DFT results

orthorhombic CsCuThSeS2 in Cmcm by r2SCAN -> magnetic moment per formula unit 0.00 μB
monoclinic CaCdW2O8 in C2/m by PBE0 -> net moment 0.00 μB per formula unit
orthorhombic NaZnAs in Pnma by HSE06+D3 -> total magnetic moment 0.00 μB per formula unit
tetragonal Co5B2P in I4/mcm by r2SCAN -> total spin moment per formula unit 5.77 μB